crystal & theory & remark & electron–hole binding energy of the lowest direct excitonic state [eV] & optical gap (lowest bright exciton) [eV] & refractive index at λ = 589 nm from the Bethe–Salpeter equation & observed \\
\hline
face-centered cubic Ar & HSE06+BSE & doubtful: the result may owe much to the strain of another method's geometry & 2.546 & 7.617 & 1.384 & exciton binding energy 2.1 eV (solid, Frenkel exciton, gap minus lowest exciton energy), refractive index 1.29 (solid, 20 K) \\